Computed values

Crystal & Space group & System & Theory & Remark & Result \\
\hline
calcium-ferrite-type CaGa2O4 & Pnma & Ag on Ca's site & the study of a defect in DD-RSH-CAM (with r2SCAN's lattice and size correction) & - & DD-RSH-CAM donor ionization energy 4.45 eV; defect acceptor level above the VBM (DD-RSH-CAM) 2.26 eV; distance of the deepest charge transition level from the closer band edge, calculated with DD-RSH-CAM 2.26 eV \\
Au2Pd4MnMgN2 & I4/mmm & - & hybrid DFT (HSE06) & not the ground state & calculated bandgap 0.00 eV \\